tetragonal ZnNi2FeN in P4/mmm, No. 123 by DFT-r2SCAN -> magnetic moment 0.00 μB/formula unit
rhombohedral Pa3NaO8 in R-3m, No. 166 by r2SCAN+rVV10 -> magnetic moment 0.00 μB/formula unit
monoclinic IrMnO4 in C2/m, No. 12 by rVV10 (remark: another spin order may be lower) -> net magnetic moment 2.17 μB per formula unit
filled skutterudite Ru4CeP12 by vdW-DF3-opt2 -> total spin moment 0.00 μB per formula unit
monoclinic Pu2LaK3S6 in C2/m, No. 12 by r2SCAN+rVV10 -> magnetic moment 10.00 μB/formula unit
monoclinic Ca3Ge2P4 in P21/c, No. 14 by DFT-r2SCAN -> net magnetic moment 0.00 μB per formula unit
monoclinic TiNpSr2O6 in C2/m, No. 12 by r2SCAN+U -> magnetic moment 0.00 μB/formula unit
trigonal MoVS3Se in P3m1, No. 156 by PBE+D3(BJ) -> magnetic moment per formula unit 0.82 μB
Th2SbTe in R-3m by DFT-r2SCAN -> total spin moment 0.00 μB/formula unit
monoclinic AuSr2O3 in C2/m, No. 12 by r2SCAN+rVV10 -> magnetic moment per formula unit 0.00 μB
orthorhombic Ti2LuKO6 in Pmc21, No. 26 by r2SCAN+U -> total spin moment 0.00 μB per formula unit
monoclinic Zr(OH)2F2·5H2O in P2/c, No. 13 by r2SCAN+rVV10 -> net magnetic moment per f.u. 0.00 μ_B
orthorhombic Fe4Ba4O9 in Cmm2, No. 35 by r2SCAN+U -> magnetic moment 0.00 μB per formula unit
CdSc2Se4 in Fd-3m by DFT-r2SCAN -> magnetic moment per formula unit 0.00 μB
L21 InPd2Y by DFT-PBE -> total spin moment 0.00 μB per formula unit
ZnMnTi2O6 in R3 by DFT-HSE06 -> net moment per formula unit 0.00 μB
TaCrP in P-62m by rSCAN -> total spin moment per formula unit 0.00 μB
triclinic ZnBaGe2Se6 in P1, No. 1 by DFT-PBEsol -> total spin moment per formula unit 0.00 μB
Ca6Au in P21/m by DFT-r2SCAN -> total magnetic moment 0.00 μB per formula unit
tetragonal SnZnLi2S4 in I-4, No. 82 by DFT-r2SCAN -> magnetic moment per formula unit 0.00 μB
tetragonal RuUAs2 in P4/nmm, No. 129 by DFT-r2SCAN -> total spin moment per formula unit 0.00 μB
triclinic TaSrLi3O5 in P-1, No. 2 by DFT-r2SCAN -> net magnetic moment 0.00 μB/formula unit
triclinic SnPbK2IBrCl4 in P-1, No. 2 by r2SCAN+rVV10 -> total spin moment 0.00 μB/formula unit
orthorhombic CrMgP in Pnma, No. 62 by DFT-r2SCAN -> total spin moment 0.00 μB per formula unit
FeCoNi2 in P4/mmm by DFT (LDA) -> total spin moment 5.19 μB/formula unit
hexagonal K3PoS2 in P-62m, No. 189 by r2SCAN+rVV10 -> total spin moment per formula unit 0.11 μB
orthorhombic Al2Pt3Co3 in Fmmm, No. 69 by optB86b-vdW (remark: another spin order may be lower) -> total spin moment per formula unit 4.69 μB
cubic SnCo2Nb in Fm-3m, No. 225 by HISS -> total spin moment 3.0 μB/formula unit
monoclinic Al2Ca3N4 in C2/c, No. 15 by DFT-PBE -> net magnetic moment per f.u. 0.00 μ_B
tetragonal PbPu3 in P4mm, No. 99 by DFT-PBEsol -> net magnetic moment per f.u. 0.00 μ_B
tetragonal Np2Te5 in P42/nmc, No. 137 by DFT-HSE06 (remark: another spin order may be lower) -> total spin moment per formula unit 6.98 μB
orthorhombic Nb3TaC4 in Cmmm, No. 65 by DFT-PBEsol -> total magnetic moment 0.00 μB per formula unit